Simulation summary

TiW2O6 in P-1 was studied in r2SCAN+U, where its net magnetic moment μ equals 0.0 Bohr magnetons per atom. Within r2SCAN+rVV10, trigonal Pb2Bi2Po2S3 in P-3m1, #164 is found to have a net magnetic moment μ of 0.0 Bohr magnetons per atom. Within v2-sregTM, a (11-20) slab of rhombohedral LaFeSi2 in R-3m, #166 (3.9 Å thin film) is found to have a net magnetic moment μ of 0.7 Bohr magnetons per atom. Tm19S24 in C2/m was studied in r²SCAN (remark: 4f moments left out), where its net magnetic moment μ equals 0.0 Bohr magnetons per atom.